Calculated properties

- ZrCoGe (P4/nmm): DFT-r2SCAN energy above the hull (EAH) 24 meV/atom, cohesive energy per atom 5.42 eV per atom, DOS(EF) 0.43 per eV per atom, Sommerfeld constant without mass enhancement 3.03 mJ/(mol K²), density ρ 7.73 g/cc
- Sr2IrPt3Ge4 (P-4m2): DFT-r2SCAN energy above the hull (EAH) 19 meV/atom, cohesive energy per atom 5.13 eV per atom, DOS(EF) 0.39 per eV per atom, Sommerfeld constant without mass enhancement 9.1 mJ/(mol K²), density ρ 10.72 g/cc, formation energy with SOC -0.788 eV per atom
- VMo2O6 (P4_2/mnm): DFT-r2SCAN energy above the hull (EAH) 29 meV/atom, cohesive energy per atom 5.93 eV per atom, DOS(EF) 0.31 per eV per atom, Sommerfeld constant without mass enhancement 6.57 mJ/(mol K²), density ρ 5.89 g/cc
- Ba3Sr4In (P4/mmm): DFT-r2SCAN energy above the hull (EAH) 29 meV/atom, cohesive energy per atom 2.11 eV per atom, DOS(EF) 0.30 per eV per atom, Sommerfeld constant without mass enhancement 5.76 mJ/(mol K²), density ρ 3.37 g/cc
- LaMgCuSi2 (I-4m2): DFT-r2SCAN energy above the hull (EAH) 65 meV/atom, cohesive energy per atom 4.28 eV per atom, DOS(EF) 0.28 per eV per atom, Sommerfeld constant without mass enhancement 3.35 mJ/(mol K²), density ρ 4.92 g/cc
- KNaAsSe3 (Cmcm): r2SCAN+rVV10 energy above the hull (EAH) 35 meV/atom, cohesive energy per atom 3.00 eV per atom, DOS(EF) 0.07 per eV per atom, Sommerfeld constant without mass enhancement 1.02 mJ/(mol K²), density ρ 3.65 g/cc
- Ti4CoBi2 (I4/mcm): DFT-r2SCAN energy above the hull (EAH) 0.0 meV/atom, cohesive energy per atom 4.33 eV per atom, DOS(EF) 0.53 per eV per atom, Sommerfeld constant without mass enhancement 8.68 mJ/(mol K²), density ρ 8.18 g/cc, formation energy with SOC -0.306 eV per atom
- PdPt2Ga6 (P-3m1): DFT-r2SCAN energy above the hull (EAH) 8 meV/atom, cohesive energy per atom 4.18 eV per atom, DOS(EF) 0.35 per eV per atom, Sommerfeld constant without mass enhancement 7.38 mJ/(mol K²), density ρ 9.72 g/cc, formation energy with SOC -0.557 eV per atom
- LaAcSn6 (P4/mmm): DFT-r2SCAN energy above the hull (EAH) 8 meV/atom, cohesive energy per atom 3.90 eV per atom, DOS(EF) 0.66 per eV per atom, Sommerfeld constant without mass enhancement 12.48 mJ/(mol K²), density ρ 7.81 g/cc, formation energy with SOC -0.526 eV per atom
- 1T-chromium diselenide (CrSe2): r2SCAN+rVV10 energy above the hull (EAH) 43 meV/atom, cohesive energy per atom 3.70 eV per atom, DOS(EF) 0.49 per eV per atom, Sommerfeld constant without mass enhancement 3.51 mJ/(mol K²), density ρ 5.74 g/cc
- Cr3Pd12Cu (P4/mmm): DFT-r2SCAN energy above the hull (EAH) 4 meV/atom, cohesive energy per atom 4.11 eV per atom, DOS(EF) 1.35 per eV per atom, Sommerfeld constant without mass enhancement 50.7 mJ/(mol K²), density ρ 10.64 g/cc
- Ti3IrN (Cmcm): DFT-r2SCAN energy above the hull (EAH) 12 meV/atom, cohesive energy per atom 6.49 eV per atom, DOS(EF) 0.36 per eV per atom, Sommerfeld constant without mass enhancement 4.20 mJ/(mol K²), density ρ 8.65 g/cc, formation energy with SOC -1.299 eV per atom